Calculated properties

When InGa₂ (I4/mmm, no. 139) (+1% [100] uniaxial strain) is calculated with HSEsol (remark: doubtful: the k-mesh, or the interpolation on it, may be too coarse), the electronic density of states near the Fermi level (within about 0.2 eV) is 0.305 states/eV per atom and the Fermi velocity averaged over the Fermi surface is 13.42 10⁵ m/s. We ran DFT-HSE06 on Sc₂MoB₆ (P6/mmm, no. 191) and found that its electronic density of states near the Fermi level (within about 0.2 eV) is 0.118 states/eV per atom. We ran DFT-r2SCAN on Pb₂Hg₃SeTe₄ (I4mm, no. 107) and found that its electronic density of states near the Fermi level (within about 0.2 eV) is 0.362 states/eV per atom. We ran DFT-HSE06 on Mo₂Sn₃Pb (Fmm2, no. 42) and found that its electronic density of states near the Fermi level (within about 0.2 eV) is 0.277 states/eV per atom. When Y₂FeGa₆ (Fm-3m, no. 225) is calculated with DFT-PBEsol, the electronic density of states near the Fermi level (within about 0.2 eV) is 0.543 states/eV per atom, the spin polarisation in the vicinity of the Fermi level is -51.17 %, the G_VRH is 36.44 GPa, the aggregate Young's modulus Y (VRH) is 96.97 GPa, the elastic tensor component C11 is 205.5 GPa and the elastic tensor component C12 is 40.17 GPa. We ran HISS on the (001) facet of MnNi₅Zn₆ (Immm, no. 71) (11.3 Å slab) and found that its electronic density of states near the Fermi level (within about 0.2 eV) is 0.259 states/eV per atom, its spin polarisation in the vicinity of the Fermi level is -7.09 % and its maximum site-projected spin moment is 4.161 Bohr magnetons. When CoTi₂Si₂ (C2/m, no. 12) is calculated with r²SCAN+rVV10, the electronic density of states near the Fermi level (within about 0.2 eV) is 0.722 states/eV per atom. When BaYSb (P4/nmm) is calculated with SOGGA, the electronic density of states near the Fermi level (within about 0.2 eV) is 1.505 states/eV per atom. We ran DFT-HSE06 on rutile NbO₂ (P4₂/mnm, no. 136) (same cell size and shape as MoO₂) and found that its electronic density of states near the Fermi level (within about 0.2 eV) is 0.490 states/eV per atom. When CSi₃ (P-6m2, no. 187) (+2.25% equibiaxial strain in (0001)) is calculated with rSCAN, the electronic density of states near the Fermi level (within about 0.2 eV) is 0.108 states/eV per atom. We ran DFT-PBEsol on MoCuAl₂ (P4/mmm, no. 123) (+2.4% biaxial strain in (100), no Poisson relaxation) and found that its electronic density of states near the Fermi level (within about 0.2 eV) is 0.695 states/eV per atom, its Fermi velocity averaged over the Fermi surface is 3.086 10⁵ m/s, its strain energy per atom is 16.35 meV atom⁻¹ and its mean in-plane stress σ∥ (positive = tensile) is 7.575 GPa. When TiMoS₂Te₂ (P-6m2, no. 187) (+2.25% equibiaxial strain in (0001)) is calculated with rev-vdW-DF2, the electronic density of states near the Fermi level (within about 0.2 eV) is 0.625 states/eV per atom, the spin polarisation in the vicinity of the Fermi level is 35.36 %, the maximum site-projected spin moment is 0.200 Bohr magnetons, the strain energy per atom is 9.436 meV atom⁻¹ and the mean in-plane stress σ∥ (positive = tensile) is 3.282 GPa. When the (001) surface of Co8In (I4/mmm) (7.1 Å film) is calculated with DFT-PBEsol, the electronic density of states near the Fermi level (within about 0.2 eV) is 1.175 states/eV per atom, the spin polarisation in the vicinity of the Fermi level is -69.66 % and the maximum site-projected spin moment is 1.813 Bohr magnetons. We ran MS-B86bl on MgZr₂Rh (P4mm, no. 99) (+0.5% [110] uniaxial strain) and found that its electronic density of states near the Fermi level (within about 0.2 eV) is 0.499 states/eV per atom, its Fermi velocity averaged over the Fermi surface is 3.930 10⁵ m/s, its strain energy per atom is 0.161 meV atom⁻¹ and its σ (uniaxial, tension positive) is 0.632 GPa. We ran DFT-HSE06 on Ta3W5 (Im-3m) and found that its electronic density of states near the Fermi level (within about 0.2 eV) is 0.504 states/eV per atom. When NiCo₂Si₂ (P3m1, no. 156) (same cell size and shape as NiCo₂Ge₂) is calculated with DFT-HSE06, the electronic density of states near the Fermi level (within about 0.2 eV) is 0.268 states/eV per atom. We ran HISS on the (101) facet of Ga₂SnBi₂ (I4/mmm, no. 139) (11.2 Å slab) (remark: doubtful) and found that its electronic density of states near the Fermi level (within about 0.2 eV) is 0.394 states/eV per atom. When the (010) facet of Rb₂TiF₅ (Immm, no. 71) (9.5 Å slab) is calculated with r²SCAN+D3(BJ)-ATM, the electronic density of states near the Fermi level (within about 0.2 eV) is 0.163 states/eV per atom, the spin polarisation in the vicinity of the Fermi level is 99.95 % and the maximum site-projected spin moment is 0.964 Bohr magnetons. We ran SG4 on SrIr2P2 (I4/mmm) (+3% uniaxial strain along [110], other dimensions held) and found that its electronic density of states near the Fermi level (within about 0.2 eV) is 0.406 states/eV per atom, its strain energy per atom is 14.93 meV atom⁻¹ and its σ (uniaxial, tension positive) is 8.359 GPa. We ran HISS on Zr2AlIn (I4/mmm) and found that its electronic density of states near the Fermi level (within about 0.2 eV) is 0.478 states/eV per atom and its Fermi velocity averaged over the Fermi surface is 6.101 10⁵ m/s. When MgIr₂Ge₂ (Pmmn, no. 59) is calculated with r²SCAN+rVV10+SOC, the electronic density of states near the Fermi level (within about 0.2 eV) is 0.300 states/eV per atom. When CaCu₄In (F-43m, no. 216) is calculated with DFT-r2SCAN, the electronic density of states near the Fermi level (within about 0.2 eV) is 0.444 states/eV per atom, the G_VRH is 41.32 GPa, the aggregate Young's modulus Y (VRH) is 108.5 GPa, the elastic tensor component C11 is 139.1 GPa, the elastic tensor component C12 is 75.06 GPa and the elastic tensor component C44 is 49.03 GPa. We ran DFT-r2SCAN on the (100) surface of Hf2IrSi2 (P4/mbm) (6.2 Å film) and found that its electronic density of states near the Fermi level (within about 0.2 eV) is 0.607 states/eV per atom. When Co₃Cu₂Ni (C2/m, no. 12) is calculated with DFT-PBEsol, the electronic density of states near the Fermi level (within about 0.2 eV) is 0.988 states/eV per atom, the spin polarisation in the vicinity of the Fermi level is -66.40 % and the maximum site-projected spin moment is 1.640 Bohr magnetons.